r2SCAN run on LaNiPdSb2 (space group P4/nmm, No. 129) finished: mean imaginary part of the interband dielectric function from 800 to 2500 nm = 31
r2SCAN run on Sc12MoC7 (space group R-3, No. 148) finished: mean imaginary part of the interband dielectric function from 800 to 2500 nm = 21
r2SCAN run on Rh5Ge2Si (space group Pbam, No. 55) finished: mean imaginary part of the interband dielectric function from 800 to 2500 nm = 37
r2SCAN run on IrGa3 (space group Cmcm, No. 63) finished: mean imaginary part of the interband dielectric function from 800 to 2500 nm = 29